DFT results

Pb3CaTe4 (Pm-3m, cubic) by r2SCAN, quasi-harmonic to first order, at constant pressure => r2SCAN-calculated heat capacity Cp at room temperature 204.8 J/(mol K)
LiAuF6 (lithium hexafluoroaurate) (R-3, rhombohedral) by r2SCAN, quasi-harmonic to first order, at constant pressure, with the electrons' part, if any => r2SCAN-calculated heat capacity Cp at room temperature 169.6 J/(mol K)
BeCs4P2 (R-3m, rhombohedral) by r2SCAN+rVV10, quasi-harmonic to first order, at constant pressure => r2SCAN-calculated heat capacity Cp at room temperature 166.6 J/(mol K)
zircon-type thorium germanate (ThGeO4) by r2SCAN, quasi-harmonic to first order, at constant pressure => r2SCAN-calculated heat capacity Cp at room temperature 114.6 J/(mol K)
Th2CN (R-3m, rhombohedral) by r2SCAN, quasi-harmonic to first order, at constant pressure, with the electrons' part, if any => r2SCAN-calculated heat capacity Cp at room temperature 92.4 J/(mol K)
Be2CaP2 (P-3m1, trigonal) by r2SCAN, quasi-harmonic to first order, at constant pressure => r2SCAN-calculated heat capacity Cp at room temperature 103.0 J/(mol K)
Na2TiTeO6 (R3) by r2SCAN, quasi-harmonic to first order, at constant pressure, with the electrons' part, if any => r2SCAN-calculated heat capacity Cp at room temperature 192 J/(mol K)
fergusonite terbium niobate (TbNbO4) by r2SCAN, quasi-harmonic to first order, at constant pressure, with the electrons' part, if any => r2SCAN-calculated heat capacity Cp at room temperature 115.8 J/(mol K)
marcasite-type RuP2 (Pnnm) by r2SCAN, quasi-harmonic to first order, at constant pressure => r2SCAN-calculated heat capacity Cp at room temperature 62.4 J/(mol K)
InPd3Na2 (R-3m, rhombohedral) by r2SCAN, quasi-harmonic to first order, at constant pressure, with the electrons' part, if any => r2SCAN-calculated heat capacity Cp at room temperature 149.4 J/(mol K)
Nb4LiS8 (R3m, rhombohedral) by r2SCAN, quasi-harmonic to first order, at constant pressure => r2SCAN-calculated heat capacity Cp at room temperature 292 J/(mol K)
PbTlRbO2 (C2/m, monoclinic) by r2SCAN+rVV10, quasi-harmonic to first order, at constant pressure => r2SCAN-calculated heat capacity Cp at room temperature 117.0 J/(mol K)
LBO (lithium triborate) (LiB3O5) by r2SCAN, quasi-harmonic to first order, at constant pressure, with the electrons' part, if any => r2SCAN-calculated heat capacity Cp at room temperature 117.9 J/(mol K); vs experiment: heat capacity = 126.5 J/(mol K) (single crystal, 298 K)
NiEr3Si3 (C2/m, monoclinic) by r2SCAN, quasi-harmonic to first order, at constant pressure, with the electrons' part, if any => r2SCAN-calculated heat capacity Cp at room temperature 165.9 J/(mol K)
ReRuAlO6 (P42nm, tetragonal) by r2SCAN, quasi-harmonic to first order, at constant pressure => r2SCAN-calculated heat capacity Cp at room temperature 155.7 J/(mol K)
ZrSc (Pmmn, orthorhombic) by r2SCAN, quasi-harmonic to first order, at constant pressure => r2SCAN-calculated heat capacity Cp at room temperature 49.6 J/(mol K)